Computed values

ClPoY in Cmcm
functional: r2SCAN+rVV10
net magnetic moment μ: 0.00 Bohr magnetons per atom

CsSb$_{2}$SnZn$_{4}$ in P4/mmm
functional: r2SCAN
net magnetic moment μ: 0.00 Bohr magnetons per atom

AuSr in Fm-3m
functional: r2SCAN
net magnetic moment μ: 0.00 Bohr magnetons per atom

ISeY in Pmmn
functional: PBE
net magnetic moment μ: 0.00 Bohr magnetons per atom